First-principles data

Crystal	Symmetry	Method	Result
NiCuSn6	R-3	SevenNet-0 (machine-learned potential)	cell volume V (hexagonal axes, 24 atoms) 565.2 Å³
Li3FeF6	C2/m	DFT-r2SCAN	cell volume V (20 atoms) 201.0 Å³
ZrTiGeSi3	C2	PET-OMat-S (machine-learned potential)	cell volume V (12 atoms) 192.0 Å³
NbMo2W	P4/mmm	TM	cell volume V (4 atoms) 64.47 Å³
Mg3InGa7	Cmcm	DFT-r2SCAN	cell volume V 880.9 Å³; number of formula units Z 4
MoNi	P-6m2	EAM (force field)	cell volume V 28.53 Å³; number of formula units Z 1
Nd4InSbS9	P4_32_12	revPBE+D3	cell volume V (Z = 8) 2773 Å³
hcp rhenium	P6_3/mmc	optB88-vdW	cell volume V (2 atoms) 30.05 Å³
ZrRu3C	Pm-3m	DFT-r2SCAN	cell volume V (Z = 1) 67.62 Å³
LaY5Al4	P4/mmm	r2SCAN+rVV10	cell volume V 256.1 Å³; number of atoms in the cell 10
LuAlCl6	C2	HSE06+D3	cell volume V 425.7 Å³; number of atoms in the cell 16
ScInGa2O6	R3	PET-MAD-S 1.6 (machine-learned potential)	cell volume V (hexagonal axes) 324.2 Å³; number of formula units Z 3